DFT results

Task: estimate the r²SCAN+U result for CaUF6 (Amm2) (remark: the magnetic order is undecided).
Answer: total magnetic moment per formula unit 2.0 μB